DFT results

At the r2SCAN+rVV10 level, the P4/nmm HfSiS(001)/P-31m PbSb<sub>2</sub>O<sub>6</sub>(10-12) interface (remark: this method failed a lab check: work of separation) shows a work of separation of 0.64 J/m².